{"formula": "monoclinic Ag2Hg2S2Se3Si", "sg": "C2", "xc": "DFT (r2SCAN)", "cell volume [Å³]": 998.4, "number of atoms in the cell": 40, "volume per atom [Å³]": 24.96}
{"formula": "211 MAX phase AlCNb2", "xc": "DFT (PBE)", "volume of the unit cell (8 atoms) [Å³]": 117.1}
{"formula": "orthorhombic AsPd", "sg": "Cmc21", "xc": "PET-OMat-S (machine-learned potential)", "conventional cell volume (Z = 12) [Å³]": 425.4, "volume per atom [Å³]": 17.72}
{"formula": "monoclinic BiClSe", "sg": "P21/m", "xc": "optPBE-vdW", "unit-cell volume (6 atoms) [Å³]": 188.2, "volume per atom [Å³]": 31.37}